Calculated properties

Rb2ZrI3Br3 (R3m, no. 160) ((1+1) SL) was studied in PET-OMat-S (machine-learned potential), where its formation energy equals -1.56 eV per atom.
ZnInGaSe2S2 (C2, no. 5) was studied in r2SCAN, where its electronic permittivity equals 6.03, its ionic permittivity equals 3.37, its refractive index equals 2.46, its birefringence equals 0.035, its reflectance below the gap equals 0.177 and its electronic polarisability equals 25.5 Å³ per formula unit.
the tantalum carbide (100)/arsenic telluride (001) interface was studied in r2SCAN+rVV10, where its shortest distance across equals 2.68 Å and its interface dipole equals -0.898 eV.
Pmc21 AlInN2(100) [wurtzite (11-20)] on C2/m As2Te3(001) was studied in r2SCAN+rVV10, where its work of separation equals 1.19 J/m², its shortest distance across equals 1.84 Å and its interface dipole equals -0.46 eV.
Within r2SCAN+rVV10, CdZnTeSe(11-20) (R3m, no. 160) is found to have a surface ionization energy of 5.67 eV.
Within r2SCAN+rVV10, the rubidium fluoride (100)/Rb2Se3(110) interface, lattice match 2 is found to have a work of separation of 0.185 J/m², a shortest distance across of 2.73 Å and an interface dipole of -0.512 eV.
Within r2SCAN, actinium platinum gallium silicide (Ac2Pt3GaSi4) (P-4m2, no. 115) is found to have a nearest neighbours (Pt–Si) of 2.48 Å, a nearest neighbours (Ga–Si) of 2.58 Å and a nearest neighbours (Ac–Si) of 3.32 Å.
Within r2SCAN+rVV10, magnesium oxide (001) (rock salt type) with a strontium(111) overlayer is found to have a spacing of 3.44 Å.
Nb2V5CrBeB4 (P4/mcc, no. 124) was studied in r2SCAN, where its bulk modulus equals 235 GPa.
potassium copper sulfide (KCu3S2) (C2/m, no. 12) was studied in r2SCAN, where its bulk modulus equals 50 GPa.
Within r2SCAN, a crystalline Nb3ZrN4 gate electrode on a-HfSiO4, interfacial oxygen 2 nm⁻² (remark: a learned potential made the glass) is found to have a work function of the parted electrode of 4.845 eV and a unrelaxed work of separation of 2.603 J/m².
Within r2SCAN, ruthenium silicide (Ru2Si) (Cm, no. 8) is found to have a colour CIELAB (L*) of 79, a colour CIELAB (a*) of 3, a colour CIELAB (b*) of 0.00 and a colour CIELAB (C*) of 3.
Within r2SCAN, copper neptunium oxide (CuNpO4) (P21/c, no. 14) is found to have a bulk modulus of 117 GPa.
the bismuth indate (010)/calcium metaborate (001) interface was studied in r2SCAN+rVV10, where its work of separation equals 0.76 J/m², its shortest distance across equals 2.11 Å and its interface dipole equals 0.60 eV.
the Ni-Ru-Ga compound Ni2RuGa3 (P4/mmm, no. 123) was studied in r2SCAN, where its interband ε2 (3 eV) equals 8.9 and its interband ε2 (5 eV) equals 9.9.
Within r2SCAN, alpha-TbB3O6 is found to have an electron Frohlich coupling of 5.35, an electron polaron binding of 413 meV, a hole Frohlich coupling of 4.60, a hole polaron binding of 349 meV and a mean longitudinal polar phonon of 71 meV.
Within HSE03, hafnium aluminum silicide (Hf2AlSi2) (Immm, no. 71) (+0.8% biaxial strain parallel to (010)) is found to have a computed band gap of 0.00 eV.
Within HSE06, Cr_W in 2H-WSe2 is found to have an emission width at 300 K (electron capture at charge 0) of 0.23 eV.
Within r2SCAN, Sb5Se8 (F-43m, no. 216) is found to have a density of states within about 0.4 eV of the Fermi level of 0.211 states/eV per atom.
Within r2SCAN, copper gallium oxide (Cu3GaO3) (P1, no. 1) is found to have a largest atomic moment of 0.60 μB, a magnetisation of 0.04 T, a size of the spin polarisation at Fermi level of 18 % and a lead of parallel spins over the best other order of -27 meV per magnetic atom.
Neutral V_P (next to 3 B and 1 Ga) in Ga2BP3 (P3m1, no. 156) (relative to the pure elements, supercell of 24 atoms) was studied in PET-OMat-S+D3(BJ) (machine-learned potential), where its formation energy equals 2.87 eV.
The (110) surface plane of Rh-Pt-Ni-Ga compound RhPtNiGa (F-43m, no. 216) (6.3 Å thin film) was studied in PBEsol+DMFT, where its largest lasting moment of a d shell in the paramagnet equals 0.739 μB and its largest instantaneous moment of a d shell equals 1.193 μB.
BaGa2Sb2 (Pnma) was studied in r2SCAN+rVV10, where its hole mass (along b) equals 0.26 m_e, its hole mass (along a) equals 0.55 m_e and its hole mass (along c) equals 1.1 m_e.
As on Ge's site in half-Heusler TiPtGe (F-43m) (in the growth that favours it most) was studied in r2SCAN with HSE06 band edges (remark: further charges may be stable), where its formation energy with Fermi level at valence band top (charge +1) equals -0.68 eV and its formation energy with Fermi level at valence band top (charge 0) equals 0.93 eV.